Simulation summary

## InP₀.₈₁₂₅As₀.₁₈₇₅–Al₀.₆₂₅In₀.₃₇₅As heterointerface on a (001) InP substrate
HSE06 with spin–orbit coupling results
conduction band offset of Al0.625In0.375As with respect to InP0.8125As0.1875: 0.495 eV
valence band offset of InP0.8125As0.1875 with respect to Al0.625In0.375As: -0.051 eV
calculated band gap Eg of InP0.8125As0.1875: 1.166 eV
calculated band gap Eg of Al0.625In0.375As: 1.611 eV

## orthorhombic Cu₅Si (pentacopper silicide) (No. 65)
r2SCAN meta-GGA results
mean net atomic charge of Cu from Bader analysis: -0.02 e
mean net atomic charge of Si from Bader analysis: 0.08 e